Cd6S5Se [P-4m2] | PBE+D3(BJ) | unit cell volume (Z = 1) 310.8 Å³
Bi₂FeAlO₆ [R3, rhombohedral] | PBE | conventional cell volume (hexagonal axes) 369.9 Å³ | number of atoms in the cell 30
Zr₂₀Sb₁₂N₃Te [P3̄1m, trigonal] | r²SCAN | conventional cell volume (Z = 1) 747.4 Å³ | volume per atom 20.76 Å³
VFe2Pd5 [Pbam] | r²SCAN | volume of the conventional unit cell 227.7 Å³ | number of formula units Z 2
PbGeSi₁₄ [P4̄2m, tetragonal] | PET-OMAD-S (machine-learned potential) | unit-cell volume (16 atoms) 337.9 Å³ | volume per atom 21.12 Å³
TaNb3As4Se4 [C2] | r²SCAN | unit cell volume 456.0 Å³ | number of atoms in the cell 24
KCa23Zr3TaO32 [Amm2] | r2SCAN0 | cell volume V 1733 Å³ | number of atoms in the cell 120
ZrO2 [Pnma] | rigid-ion Morse (force field) (remark: doubtful: it relaxed to a cell whose proportions differ from the given one's by over 8%) | conventional cell volume (12 atoms) 132.1 Å³
YScTe2 [Pmma] | r²SCAN | unit cell volume (8 atoms) 222.2 Å³
pyrite-type SnO₂ | MS1 | unit cell volume 134.5 Å³ | number of formula units Z 4 | volume per atom 11.21 Å³
Ni₂Sn [Fd3̄m, cubic] | optB88-vdW | cell volume V 344.4 Å³ | number of atoms in the cell 24
NbIrCo₄ [F4̄3m, cubic] | SOGGA | unit cell volume (24 atoms) 283.4 Å³ | volume per atom 11.81 Å³
Ba₆Se₃I₂ [C2/m, monoclinic] | r2SCAN+rVV10 | cell volume (Z = 2) 914.5 Å³
Hg₄MgZnSeTe₅ [Cm, monoclinic] | SevenNet-l3i5 (machine-learned potential) | volume of the unit cell (Z = 2) 820.7 Å³
LiC [Cmcm, orthorhombic] | r²SCAN | unit cell volume (Z = 4) 66.08 Å³
rock-salt AgBr [Fm-3m] | PBE+D3(BJ) | conventional cell volume 188.9 Å³ | number of atoms in the cell 8
MgBi2F8 [C2/m] | r2SCAN+rVV10 | volume of the conventional unit cell 308.4 Å³ | number of atoms in the cell 22
PdVO₄ [I4₁md, tetragonal] | r²SCAN | unit cell volume 246.0 Å³ | number of formula units Z 4
SrMn₂Te₃ [P3̄m1, trigonal] | PET-OMat-S (machine-learned potential) (remark: not the ground state) | unit cell volume (Z = 1) 172.3 Å³ | volume per atom 28.71 Å³
Sr₂PtCd [R3m, rhombohedral] | r²SCAN | volume of the conventional unit cell (hexagonal axes, Z = 3) 435.6 Å³
Ga₃AlN₃Sb [Cm, monoclinic] | PBEsol | volume of the conventional unit cell 231.0 Å³ | number of formula units Z 2 | volume per atom 14.44 Å³
spinel MgGa2O4 [Fd-3m] | GFN1-xTB (tight binding) | unit cell volume (56 atoms) 617.6 Å³
TiFeRuSi [F4̄3m, cubic] | r²SCAN | unit cell volume 197.3 Å³ | number of formula units Z 4
Ba₂WGaO₆ [Fm3̄m, cubic] | r²SCAN | cell volume 518.0 Å³ | number of atoms in the cell 40 | volume per atom 12.95 Å³
Er₈Os₅Cu₃ [Pm3̄m, cubic] | r²SCAN | volume of the conventional unit cell 305.6 Å³ | number of formula units Z 1
BaCaRu₂O₆ [Pmn2₁, orthorhombic] | r²SCAN | cell volume V 243.5 Å³ | number of formula units Z 2
Pb₂HgS₂Te [P3m1, trigonal] | PET-OMAD-S (machine-learned potential) | unit cell volume (Z = 1) 180.8 Å³
YAu₂ [I4/mmm, tetragonal] | vdW-DF2 | volume of the conventional unit cell 140.8 Å³ | number of formula units Z 2
BaCa3Te4 [P63/mmc] | r2SCAN+rVV10 | conventional cell volume (16 atoms) 551.2 Å³
HfWO5 [Pm] | PET-OMat-S (machine-learned potential) | unit cell volume (14 atoms) 185.8 Å³ | volume per atom 13.27 Å³
BaRa3F8 [Pm-3m] | r²SCAN | cell volume 255.1 Å³ | number of formula units Z 1
MgSnO₃ [Pnma, orthorhombic] | r²SCAN | unit cell volume 219.4 Å³ | number of formula units Z 4